Zr₂In₃ (#43) / r²SCAN / plasma frequency 3.09 eV / rms Fermi velocity 4.40 ×10⁵ m/s / resistivity times mean free path 24.0 ×10⁻¹⁶ Ω m² / lowest plasma frequency 2.55 eV / highest plasma frequency 3.75 eV / resistivity times mean free path along best axis 17.2 ×10⁻¹⁶ Ω m²
CoGaGe (#129) / r²SCAN / plasma frequency 4.06 eV / rms Fermi velocity 5.45 ×10⁵ m/s / resistivity times mean free path 16.7 ×10⁻¹⁶ Ω m² / lowest plasma frequency 2.80 eV / highest plasma frequency 4.56 eV / resistivity times mean free path along best axis 13.2 ×10⁻¹⁶ Ω m²
Ca₃La₃Si₄ (#38) / r²SCAN / plasma frequency 1.62 eV / rms Fermi velocity 2.50 ×10⁵ m/s / resistivity times mean free path 49.7 ×10⁻¹⁶ Ω m² / lowest plasma frequency 1.09 eV / highest plasma frequency 1.96 eV / resistivity times mean free path along best axis 36.7 ×10⁻¹⁶ Ω m²
LiScGe (P-62m) / r²SCAN / plasma frequency 1.30 eV / rms Fermi velocity 3.88 ×10⁵ m/s / resistivity times mean free path 116 ×10⁻¹⁶ Ω m² / lowest plasma frequency 1.07 eV / highest plasma frequency 1.68 eV / resistivity times mean free path along best axis 76.3 ×10⁻¹⁶ Ω m²